Computed values

## MgAl2TiO6 (space group No. 33)
DFT (r2SCAN) results
crystal density: 3.78 g/cm³
signed distance to the hull of all other phases (positive above): 41 meV atom⁻¹
cohesive energy (E_coh): 6.30 eV atom⁻¹

## Ba5OS4 (space group No. 79)
r2SCAN+rVV10 results
crystal density: 4.53 g/cm³
signed distance to the hull of all other phases (positive above): 62 meV atom⁻¹
cohesive energy (E_coh): 5.09 eV atom⁻¹